Calculated properties

r²SCAN run on SrLaZn10(001) surface (Pmmm, orthorhombic), SrZn-terminated, with Zn beneath finished: work function = 2.6 eV